Simulation summary

optB88-vdW predicts that Ca2AuAs (Fm-3m, No. 225) has a softest optical mode frequency at q = 0 (negative if unstable) of 72.15 cm-1.
DFT-r2SCAN predicts that Zn3PtO5 (P6_3/mmc, No. 194) has a mass density of 7.53 g/cm3, an E_compound − E_competing phases of 138 meV atom⁻¹, a cohesive energy E_c of 3.88 eV per atom and a density of states at the Fermi level of 0.30 per eV per atom.
TM predicts that Ti2Se (P63/mmc) (on the lattice of Ti2S) has a calculated band gap of 0.00 eV.
DFT-r2SCAN predicts that NdIrSi (P2_13, No. 198) has a bare Drude plasma energy of 2.66 eV, an energy of the lowest-lying plasmon of 15.24 eV, a solar absorptivity of the opaque material of 47 %, a luminous transmittance of a 10 nm thick film of 23 % and a mean ε2 over 800–2500 nm (interband only, no Drude term) of 26.
r2SCAN+rVV10 gives Nd4N2Te3 (Pnma, No. 62) (for T = 600 K) a lattice thermal conductivity along the a axis within a single 100 nm grain of 0.52 W/m·K, a lattice contribution to the thermal conductivity along b within one grain of size 100 nm of 0.99 W/m·K and a lattice thermal conductivity κ_L of an individual 100 nm crystallite along the c axis of 0.55 W/m·K.
DFT-r2SCAN predicts that LaTh3N4 (Cmmm) has a calculated band gap of 0.00 eV.
DFT-r2SCAN gives Ca11Al14O32 (C2) (remark: signs depend on the cell's orientation) a piezoelectric matrix element e34 (stress-charge form) of -0.19 C/m2 and a piezoelectric matrix element e36 (stress-charge form) of -0.01 C/m2.
HSE06+BSE predicts that nitrogen (N) (P6_3/mmc, No. 194) (+4.5% [11-20] uniaxial strain) has an E_b (lowest direct exciton) of 6.190 eV, a spectral position of the lowest-energy bright exciton of 7.441 eV and an index of refraction at 589 nm (excitons included) of 1.389. Experimentally, unstrained N2 (solid) has a refractive index of 1.22 (at 488 nm, 60 K).
GAM gives CdCN2 (I-42d) (on the lattice of ZnCN2) (remark: doubtful: a control may not isolate what it is meant to, or may not be quite as described) a relative permittivity ε_r (electronic contribution, averaged over directions) of 3.992.
DFT-r2SCAN gives MoFeP2 (P6_3/mmc, No. 194) an interband contribution to ε_2 at 0.5 eV of 52, an interband contribution to ε_2 at 0.75 eV of 34, an interband contribution to ε_2 at 1 eV of 17, an interband contribution to ε_2 at 1.25 eV of 17, an interband contribution to ε_2 at 1.5 eV of 19 and an interband contribution to ε_2 at 2 eV of 16.
HISS gives Pd2Sn3 (P-3m1, No. 164) a softest optical mode frequency at q = 0 (negative if unstable) of 42.26 cm-1.
DFT-HSE06 predicts that LaW2Al4 (I4/mmm, No. 139) has a bulk modulus of 144 GPa.
DFT-r2SCAN gives Na2PrHoS4 (P2/m, No. 10) a formation energy from the elements of -2.10 eV per atom.
DFT-r2SCAN gives Ca2Au4InGe3 (P-4m2, No. 115) a second-order elastic constant C11 of 108 GPa, a second-order elastic constant C12 of 51.0 GPa, a second-order elastic constant C13 of 74.7 GPa, a second-order elastic constant C33 of 130 GPa, a second-order elastic constant C44 of 22.6 GPa and a second-order elastic constant C66 of 20.0 GPa.
r2SCAN with HSE06 band edges predicts that Zr2Si on AlGaN2(000-1) (remark: this method failed its lab check) has a Schottky barrier Φ_n of 1.23 eV and a Schottky barrier Φ_p of 2.95 eV.
DFT-r2SCAN predicts that La2Rh4In3 (Cmce) has an electric field gradient V_zz at La of -4.99 ×10²¹ V/m², a η_Q(La) of 0.67, a magnitude of e²qQ/h at the La site of 24.9 MHz and a highest ν_NQR(La) of 5.08 MHz.